Calculated properties

MACE-MPA-0 (machine-learned potential) gives Hf2CN in P4/nmm a cell volume (Z = 2) of 96.46 Å³. r2SCAN meta-GGA predicts that HfS7SeSn3 in #160 has a cell volume (hexagonal axes) of 865.6 Å³ and a number of formula units Z of 3. r2SCAN meta-GGA predicts that FePd8 in #139 has a cell volume (18 atoms) of 264.6 Å³ and a volume per atom of 14.70 Å³. r2SCAN+U predicts that Ca2MnAl2Si4BO16 in P-1 has a cell volume of 572.0 Å³, a number of formula units Z of 2 and a volume per atom of 11.00 Å³. PBE+D4 gives BrCl3Mg2 in #156 a cell volume (6 atoms) of 140.7 Å³. PBE+D3(BJ) gives AgCl2Na in #166 a cell volume (hexagonal axes) of 258.3 Å³ and a number of formula units Z of 3. r2SCAN meta-GGA predicts that AuPd4Pt2 in #12 has a cell volume (Z = 2) of 215.0 Å³. GGA-PBEsol predicts that Bi4Ca8OS in #65 has a cell volume (28 atoms) of 788.7 Å³ and a volume per atom of 28.17 Å³. HSE06 hybrid DFT gives AuBa4Bi3K2 in #139 a cell volume (Z = 2) of 899.8 Å³ and a volume per atom of 44.99 Å³. r2SCAN meta-GGA predicts that O6PbTeTi in #188 has a cell volume of 254.1 Å³ and a number of atoms in the cell of 18. r2SCAN meta-GGA gives B4ReTh in #65 a cell volume of 267.6 Å³ and a number of atoms in the cell of 24. HSE06 hybrid DFT predicts that CdCu2PbS3Te in #8 has a cell volume (Z = 2) of 387.3 Å³. r2SCAN+rVV10 gives Cu3InTe4 in #115 a cell volume (8 atoms) of 216.7 Å³. r2SCAN meta-GGA gives CeLiSe4U2 in #10 a cell volume (Z = 1) of 205.0 Å³ and a volume per atom of 25.62 Å³. GFN1-xTB (tight binding) predicts that InP has a cell volume (Z = 4) of 213.3 Å³ and a volume per atom of 26.66 Å³. r2SCAN meta-GGA predicts that IrRhZnAl in P4222 has a cell volume of 213.3 Å³ and a number of formula units Z of 4.